Calculated properties

the Si0.78125Ge0.21875/Si0.15625Ge0.84375 heterojunction grown on Si0.75Ge0.25(001) was studied in HSE06 + SOC, where its Ec(second layer) - Ec(first layer) equals 0.292 eV, its Ev(first layer) - Ev(second layer) equals -0.643 eV, its calculated bandgap of the first layer equals 1.02 eV and its calculated bandgap of the second layer equals 0.673 eV.
the In0.6875Al0.3125As0.875P0.125/In0.9375Al0.0625As0.25P0.75 heterojunction grown on GaSb(001) was studied in HSE06 + SOC, where its Ec(second layer) - Ec(first layer) equals -0.019 eV, its Ev(first layer) - Ev(second layer) equals 0.098 eV, its calculated bandgap of the first layer equals 0.771 eV and its calculated bandgap of the second layer equals 0.851 eV.